Within DFT (PBE), rhombohedral CaSrSTe (R3m, rhombohedral) is found to have a volume of the conventional unit cell (hexagonal axes, 12 atoms) of 360.7 Å³ and a volume per atom of 30.06 Å³.

Within DFT (r2SCAN), orthorhombic samarium scandate (Ibca, orthorhombic) is found to have a cell volume (Z = 16) of 1126 Å³.

hexagonal InPdY (P-62m, hexagonal) was studied in DFT (r2SCAN), where its conventional cell volume equals 195.8 Å³ and its number of formula units Z equals 3.

Within DFT (r2SCAN), rhombohedral Hg2Cd2SSe3 (R3m, rhombohedral) is found to have a cell volume (hexagonal axes) of 681.6 Å³, a number of formula units Z of 3 and a volume per atom of 28.40 Å³.